Calculated properties

compound  space group  functional  formation energy [eV per atom]
ScIn6GaO12  R3  DFT (PBEsol)  -1.9
TiP-type zirconium monophosphide  -  DFT (PBEsol)  -1.5